Crystal, Space group, Method, Result
monoclinic CuTh₂(PO₄)₃, No. 15, r2SCAN meta-GGA, vibrational Helmholtz energy A_vib at 50 K 85 meV atom⁻¹; vibrational Helmholtz energy A_vib at 100 K 83 meV atom⁻¹; vibrational Helmholtz energy A_vib at 200 K 73 meV atom⁻¹; vibrational Helmholtz energy A_vib at 298 K 56 meV atom⁻¹; vibrational Helmholtz energy A_vib at 600 K -27 meV atom⁻¹; vibrational Helmholtz energy A_vib at 1000 K -190 meV atom⁻¹
trigonal WSeS, No. 164, r2SCAN+rVV10, vibrational Helmholtz energy A_vib at 50 K 44 meV atom⁻¹; vibrational Helmholtz energy A_vib at 100 K 41 meV atom⁻¹; vibrational Helmholtz energy A_vib at 200 K 28 meV atom⁻¹; vibrational Helmholtz energy A_vib at 298 K 5 meV atom⁻¹; vibrational Helmholtz energy A_vib at 600 K -105 meV atom⁻¹; vibrational Helmholtz energy A_vib at 1000 K -310 meV atom⁻¹
MnSnO4, I-4m2, r2SCAN+U, vibrational Helmholtz energy A_vib at 50 K 72 meV atom⁻¹; vibrational Helmholtz energy A_vib at 100 K 70 meV atom⁻¹; vibrational Helmholtz energy A_vib at 200 K 63 meV atom⁻¹; vibrational Helmholtz energy A_vib at 298 K 48 meV atom⁻¹; vibrational Helmholtz energy A_vib at 600 K -32 meV atom⁻¹; vibrational Helmholtz energy A_vib at 1000 K -193 meV atom⁻¹
triclinic Ca₅V₃O₁₂F, No. 2, r2SCAN meta-GGA, vibrational Helmholtz energy A_vib at 50 K 67 meV atom⁻¹; vibrational Helmholtz energy A_vib at 100 K 66 meV atom⁻¹; vibrational Helmholtz energy A_vib at 200 K 56 meV atom⁻¹; vibrational Helmholtz energy A_vib at 298 K 38 meV atom⁻¹; vibrational Helmholtz energy A_vib at 600 K -53 meV atom⁻¹; vibrational Helmholtz energy A_vib at 1000 K -228 meV atom⁻¹
trigonal CoPtF₆, No. 163, r2SCAN+U, vibrational Helmholtz energy A_vib at 50 K 57 meV atom⁻¹; vibrational Helmholtz energy A_vib at 100 K 55 meV atom⁻¹; vibrational Helmholtz energy A_vib at 200 K 43 meV atom⁻¹; vibrational Helmholtz energy A_vib at 298 K 24 meV atom⁻¹; vibrational Helmholtz energy A_vib at 600 K -74 meV atom⁻¹; vibrational Helmholtz energy A_vib at 1000 K -260 meV atom⁻¹
BaPtSn3, I4mm, r2SCAN meta-GGA, vibrational Helmholtz energy A_vib at 50 K 18 meV atom⁻¹; vibrational Helmholtz energy A_vib at 100 K 11 meV atom⁻¹; vibrational Helmholtz energy A_vib at 200 K -18 meV atom⁻¹; vibrational Helmholtz energy A_vib at 298 K -59 meV atom⁻¹; vibrational Helmholtz energy A_vib at 600 K -229 meV atom⁻¹; vibrational Helmholtz energy A_vib at 1000 K -515 meV atom⁻¹
trigonal TiBr₂, No. 164, r2SCAN+U+rVV10, vibrational Helmholtz energy A_vib at 50 K 25 meV atom⁻¹; vibrational Helmholtz energy A_vib at 100 K 20 meV atom⁻¹; vibrational Helmholtz energy A_vib at 200 K -4 meV atom⁻¹; vibrational Helmholtz energy A_vib at 298 K -38 meV atom⁻¹; vibrational Helmholtz energy A_vib at 600 K -188 meV atom⁻¹; vibrational Helmholtz energy A_vib at 1000 K -447 meV atom⁻¹
monoclinic YAuO₃, No. 11, r2SCAN meta-GGA, vibrational Helmholtz energy A_vib at 50 K 63 meV atom⁻¹; vibrational Helmholtz energy A_vib at 100 K 61 meV atom⁻¹; vibrational Helmholtz energy A_vib at 200 K 51 meV atom⁻¹; vibrational Helmholtz energy A_vib at 298 K 33 meV atom⁻¹; vibrational Helmholtz energy A_vib at 600 K -58 meV atom⁻¹; vibrational Helmholtz energy A_vib at 1000 K -234 meV atom⁻¹
1T-RhTe₂, No. 164, r2SCAN+rVV10, vibrational Helmholtz energy A_vib at 50 K 23 meV atom⁻¹; vibrational Helmholtz energy A_vib at 100 K 17 meV atom⁻¹; vibrational Helmholtz energy A_vib at 200 K -7 meV atom⁻¹; vibrational Helmholtz energy A_vib at 298 K -43 meV atom⁻¹; vibrational Helmholtz energy A_vib at 600 K -198 meV atom⁻¹; vibrational Helmholtz energy A_vib at 1000 K -462 meV atom⁻¹
tetragonal Ba₂Cu₂CoO₂S₂, No. 139, r2SCAN meta-GGA, vibrational Helmholtz energy A_vib at 50 K 34 meV atom⁻¹; vibrational Helmholtz energy A_vib at 100 K 30 meV atom⁻¹; vibrational Helmholtz energy A_vib at 200 K 11 meV atom⁻¹; vibrational Helmholtz energy A_vib at 298 K -19 meV atom⁻¹; vibrational Helmholtz energy A_vib at 600 K -152 meV atom⁻¹; vibrational Helmholtz energy A_vib at 1000 K -388 meV atom⁻¹
orthorhombic Tb₃GaO₆, No. 36, r2SCAN meta-GGA, vibrational Helmholtz energy A_vib at 50 K 60 meV atom⁻¹; vibrational Helmholtz energy A_vib at 100 K 58 meV atom⁻¹; vibrational Helmholtz energy A_vib at 200 K 48 meV atom⁻¹; vibrational Helmholtz energy A_vib at 298 K 30 meV atom⁻¹; vibrational Helmholtz energy A_vib at 600 K -63 meV atom⁻¹; vibrational Helmholtz energy A_vib at 1000 K -243 meV atom⁻¹
orthorhombic Pr₂ZrS₅, No. 62, r2SCAN meta-GGA, vibrational Helmholtz energy A_vib at 50 K 36 meV atom⁻¹; vibrational Helmholtz energy A_vib at 100 K 34 meV atom⁻¹; vibrational Helmholtz energy A_vib at 200 K 18 meV atom⁻¹; vibrational Helmholtz energy A_vib at 298 K -8 meV atom⁻¹; vibrational Helmholtz energy A_vib at 600 K -131 meV atom⁻¹; vibrational Helmholtz energy A_vib at 1000 K -352 meV atom⁻¹
tetragonal YTiGe, No. 139, r2SCAN meta-GGA, vibrational Helmholtz energy A_vib at 50 K 30 meV atom⁻¹; vibrational Helmholtz energy A_vib at 100 K 27 meV atom⁻¹; vibrational Helmholtz energy A_vib at 200 K 9 meV atom⁻¹; vibrational Helmholtz energy A_vib at 298 K -19 meV atom⁻¹; vibrational Helmholtz energy A_vib at 600 K -151 meV atom⁻¹; vibrational Helmholtz energy A_vib at 1000 K -385 meV atom⁻¹
rhombohedral ZnSnAsP, No. 160, r2SCAN meta-GGA, vibrational Helmholtz energy A_vib at 50 K 33 meV atom⁻¹; vibrational Helmholtz energy A_vib at 100 K 29 meV atom⁻¹; vibrational Helmholtz energy A_vib at 200 K 9 meV atom⁻¹; vibrational Helmholtz energy A_vib at 298 K -21 meV atom⁻¹; vibrational Helmholtz energy A_vib at 600 K -155 meV atom⁻¹; vibrational Helmholtz energy A_vib at 1000 K -392 meV atom⁻¹
Sn3Se2S2, C2/m, r2SCAN+rVV10, vibrational Helmholtz energy A_vib at 50 K 24 meV atom⁻¹; vibrational Helmholtz energy A_vib at 100 K 18 meV atom⁻¹; vibrational Helmholtz energy A_vib at 200 K -7 meV atom⁻¹; vibrational Helmholtz energy A_vib at 298 K -43 meV atom⁻¹; vibrational Helmholtz energy A_vib at 600 K -199 meV atom⁻¹; vibrational Helmholtz energy A_vib at 1000 K -464 meV atom⁻¹
Ni3(AsO4)2, Cmce, r2SCAN+U, vibrational Helmholtz energy A_vib at 50 K 74 meV atom⁻¹; vibrational Helmholtz energy A_vib at 100 K 73 meV atom⁻¹; vibrational Helmholtz energy A_vib at 200 K 66 meV atom⁻¹; vibrational Helmholtz energy A_vib at 298 K 52 meV atom⁻¹; vibrational Helmholtz energy A_vib at 600 K -25 meV atom⁻¹; vibrational Helmholtz energy A_vib at 1000 K -181 meV atom⁻¹
cupromolybdite (Cu₃Mo₂O₉), -, r2SCAN meta-GGA, vibrational Helmholtz energy A_vib at 50 K 67 meV atom⁻¹; vibrational Helmholtz energy A_vib at 100 K 65 meV atom⁻¹; vibrational Helmholtz energy A_vib at 200 K 53 meV atom⁻¹; vibrational Helmholtz energy A_vib at 298 K 33 meV atom⁻¹; vibrational Helmholtz energy A_vib at 600 K -62 meV atom⁻¹; vibrational Helmholtz energy A_vib at 1000 K -244 meV atom⁻¹
3R-TaSe₂, No. 160, r2SCAN+rVV10, vibrational Helmholtz energy A_vib at 50 K 30 meV atom⁻¹; vibrational Helmholtz energy A_vib at 100 K 26 meV atom⁻¹; vibrational Helmholtz energy A_vib at 200 K 6 meV atom⁻¹; vibrational Helmholtz energy A_vib at 298 K -24 meV atom⁻¹; vibrational Helmholtz energy A_vib at 1000 K -401 meV atom⁻¹
monoclinic Tl₂CS₃, No. 15, r2SCAN+rVV10, vibrational Helmholtz energy A_vib at 50 K 43 meV atom⁻¹; vibrational Helmholtz energy A_vib at 100 K 35 meV atom⁻¹; vibrational Helmholtz energy A_vib at 200 K 8 meV atom⁻¹; vibrational Helmholtz energy A_vib at 298 K -29 meV atom⁻¹; vibrational Helmholtz energy A_vib at 600 K -180 meV atom⁻¹; vibrational Helmholtz energy A_vib at 1000 K -436 meV atom⁻¹
Ca2B2O5, P212121, r2SCAN meta-GGA, vibrational Helmholtz energy A_vib at 50 K 97 meV atom⁻¹; vibrational Helmholtz energy A_vib at 100 K 96 meV atom⁻¹; vibrational Helmholtz energy A_vib at 200 K 89 meV atom⁻¹; vibrational Helmholtz energy A_vib at 298 K 76 meV atom⁻¹; vibrational Helmholtz energy A_vib at 600 K 5 meV atom⁻¹; vibrational Helmholtz energy A_vib at 1000 K -140 meV atom⁻¹
cubic Rb₈Ga₅H₁₅, No. 203, r2SCAN meta-GGA, vibrational Helmholtz energy A_vib at 50 K 90 meV atom⁻¹; vibrational Helmholtz energy A_vib at 100 K 85 meV atom⁻¹; vibrational Helmholtz energy A_vib at 200 K 67 meV atom⁻¹; vibrational Helmholtz energy A_vib at 298 K 41 meV atom⁻¹; vibrational Helmholtz energy A_vib at 600 K -69 meV atom⁻¹; vibrational Helmholtz energy A_vib at 1000 K -266 meV atom⁻¹
LiNd2HO3, Immm, r2SCAN meta-GGA, vibrational Helmholtz energy A_vib at 50 K 77 meV atom⁻¹; vibrational Helmholtz energy A_vib at 100 K 76 meV atom⁻¹; vibrational Helmholtz energy A_vib at 200 K 67 meV atom⁻¹; vibrational Helmholtz energy A_vib at 298 K 50 meV atom⁻¹; vibrational Helmholtz energy A_vib at 600 K -35 meV atom⁻¹; vibrational Helmholtz energy A_vib at 1000 K -200 meV atom⁻¹
orthorhombic ZnTeO₃, No. 61, r2SCAN meta-GGA, vibrational Helmholtz energy A_vib at 50 K 60 meV atom⁻¹; vibrational Helmholtz energy A_vib at 100 K 57 meV atom⁻¹; vibrational Helmholtz energy A_vib at 200 K 45 meV atom⁻¹; vibrational Helmholtz energy A_vib at 298 K 24 meV atom⁻¹; vibrational Helmholtz energy A_vib at 600 K -77 meV atom⁻¹; vibrational Helmholtz energy A_vib at 1000 K -266 meV atom⁻¹
triclinic Cu₃(PO₄)₂, No. 2, r2SCAN meta-GGA, vibrational Helmholtz energy A_vib at 50 K 86 meV atom⁻¹; vibrational Helmholtz energy A_vib at 100 K 84 meV atom⁻¹; vibrational Helmholtz energy A_vib at 200 K 76 meV atom⁻¹; vibrational Helmholtz energy A_vib at 298 K 62 meV atom⁻¹; vibrational Helmholtz energy A_vib at 600 K -15 meV atom⁻¹; vibrational Helmholtz energy A_vib at 1000 K -169 meV atom⁻¹